Computed values

HfZr4S3Se7 [P3m1] (+3% uniaxial strain along [11-20]) was studied in PBEsol0, where its calculated E_gap equals 1.62 eV.